Computed values

Task: estimate the GFN1-xTB (tight binding) result for Al3P2As (Pmm2).
Answer: unit cell volume 257.2 Å³ and number of atoms in the cell 12

Task: estimate the GGA-PBEsol result for CuPt-ordered In2PAs.
Answer: unit cell volume (hexagonal axes) 319.5 Å³ and number of formula units Z 3

Q: What does r²SCAN+U give for MgNiMn3O8 (R-3m)?
A: The volume of the unit cell (hexagonal axes, 39 atoms) is 419.2 Å³.

Task: estimate the r2SCAN meta-GGA result for Na2MgMnSe4 (C2/m).
Answer: unit-cell volume (16 atoms) 345.3 Å³ and volume per atom 21.58 Å³

Task: estimate the GGA-PBEsol result for FeNiSbBr (P3m1).
Answer: volume of the unit cell 69.28 Å³ and number of formula units Z 1

Q: What does r2SCAN meta-GGA give for Sc2AsSb (P4/mmm)?
A: The cell volume V is 92.56 Å³ and the number of formula units Z is 1.

Q: What does r²SCAN+rVV10 give for Ba2HgI6 (P21/c)?
A: The conventional cell volume is 735.8 Å³, the number of formula units Z is 2 and the volume per atom is 40.88 Å³.

Q: What does PBE+D3 give for Sb4SeS3I4 (Pm)?
A: The conventional cell volume (12 atoms) is 383.2 Å³.

Task: estimate the GGA-PBEsol result for CsCuGe2 (P42/mmc) (remark: doubtful: it relaxed to a cell whose proportions differ from the given one's by over 8%).
Answer: cell volume V (8 atoms) 376.4 Å³ and volume per atom 47.05 Å³

Q: What does r²SCAN+U give for NiV2O6 (C2/c)?
A: The cell volume V (Z = 4) is 472.0 Å³ and the volume per atom is 13.11 Å³.

Task: estimate the PET-OMat-S (machine-learned potential) result for In4Ga3As7 (R3m).
Answer: conventional cell volume (hexagonal axes) 1142 Å³ and number of atoms in the cell 42

Task: estimate the r2SCAN meta-GGA result for MnSnO4 (I41md).
Answer: conventional cell volume 255.8 Å³ and number of atoms in the cell 24

Task: estimate the GGA-PBEsol result for Fr2LuInI6 (Fm-3m).
Answer: cell volume V 1887 Å³, number of atoms in the cell 40 and volume per atom 47.19 Å³

Q: What does r²SCAN+rVV10 give for In4As2Se3 (Imm2)?
A: The unit cell volume is 523.4 Å³ and the number of atoms in the cell is 18.

Q: What does PET-OMAD-S (machine-learned potential) give for Ti3MoRu2 (Cmmm)?
A: The unit-cell volume is 173.4 Å³ and the number of formula units Z is 2.

Q: What does MACE-MPA-0 (machine-learned potential) give for Sr2CuGa (R3m)?
A: The volume of the unit cell (hexagonal axes, 12 atoms) is 405.3 Å³.

Task: estimate the GGA-PBEsol result for Al2TaRu3 (P4/mmm).
Answer: cell volume V (6 atoms) 84.17 Å³ and volume per atom 14.03 Å³

Q: What does r2SCAN meta-GGA give for Hf3In5 (Cmmm)?
A: The cell volume (Z = 2) is 347.0 Å³.

Task: estimate the r2SCAN meta-GGA result for bct In.
Answer: unit cell volume (2 atoms) 52.86 Å³ and volume per atom 26.43 Å³

Q: What does PET-MAD-S 1.6 (machine-learned potential) give for Cu3Au-type VIr3?
A: The unit cell volume (Z = 1) is 55.46 Å³.

Q: What does DFT-LDA give for CoNiSi4 (R-3m)?
A: The volume of the unit cell (hexagonal axes) is 224.2 Å³, the number of atoms in the cell is 18 and the volume per atom is 12.46 Å³.

Q: What does r2SCAN meta-GGA give for LaRu2Zn2B (P4/mmm)?
A: The conventional cell volume is 98.04 Å³ and the number of formula units Z is 1.

Task: estimate the GGA-PBE result for K2SeBr6 (Fm-3m).
Answer: unit cell volume 1221 Å³ and number of formula units Z 4

Q: What does r²SCAN+rVV10 give for Cs4Bi2CdCl12 (R-3m)?
A: The cell volume (hexagonal axes, Z = 3) is 1814 Å³ and the volume per atom is 31.83 Å³.